DFT results

PET-OMAD-S (machine-learned potential) predicts that monoclinic K<sub>2</sub>PtSe<sub>2</sub> in C2/m has a volume of the conventional unit cell of 264.2 Å³ and a number of formula units Z of 2.